Simulation summary

Q: What does PET-OMAD-S (machine-learned potential) give for MnP-type iridium monosilicide?
A: The unit cell volume is 111.8 Å³ and the number of atoms in the cell is 8.

Task: estimate the DFT-LDA result for InGa5As5Sb (P3m1).
Answer: cell volume V 287.1 Å³ and number of formula units Z 1

Q: What does r²SCAN give for La10Sn6ICl (P-31m)?
A: The volume of the unit cell is 578.6 Å³ and the number of atoms in the cell is 18.

Q: What does r2SCAN+D3(BJ) give for SnZrS₄ (No. 11)?
A: The cell volume is 276.2 Å³, the number of formula units Z is 2 and the volume per atom is 23.02 Å³.

Q: What does GGA-PBEsol give for Ti4MoWC4 (Pm)?
A: The unit cell volume is 113.8 Å³ and the number of formula units Z is 1.

Q: What does r²SCAN give for Ag2MnSiS3Se (Cm)?
A: The volume of the unit cell (Z = 2) is 354.7 Å³ and the volume per atom is 22.17 Å³.

Task: estimate the PET-OMAD-S (machine-learned potential) result for thallium monoselenide (TlSe) (No. 194).
Answer: unit cell volume 128.6 Å³ and number of formula units Z 2

Q: What does r²SCAN give for PtBaSi (No. 198)?
A: The cell volume V (Z = 4) is 297.7 Å³ and the volume per atom is 24.81 Å³.

Task: estimate the r²SCAN result for BaSr(SeO4)2 (R-3).
Answer: unit cell volume (hexagonal axes) 568.4 Å³, number of atoms in the cell 36 and volume per atom 15.79 Å³

Task: estimate the revTPSS result for B20 RuGe.
Answer: volume of the unit cell 112.0 Å³ and number of atoms in the cell 8

Q: What does r²SCAN give for WPd2Au2 (Cm)?
A: The unit cell volume is 158.4 Å³ and the number of formula units Z is 2.

Q: What does MACE-MPA-0 (machine-learned potential) give for MgBi2O6 (P42/mnm)?
A: The unit cell volume is 240.6 Å³ and the number of atoms in the cell is 18.